Simulation summary

crystal	symmetry	functional	result
B2NpO6	C2, monoclinic	r²SCAN+rVV10	Np-projected spin moment magnitude from a calculation with spin-orbit coupling 0.72 μB
CoCrIr2	Amm2, orthorhombic	DFT-r2SCAN	Cr-projected spin moment magnitude from a calculation with spin-orbit coupling 2.46 μB; Co-projected spin moment magnitude from a calculation with spin-orbit coupling 1.98 μB; Ir-projected spin moment magnitude from a calculation with spin-orbit coupling 0.48 μB; net spin moment μ_S from a spin-orbit calculation 0.28 μB per formula unit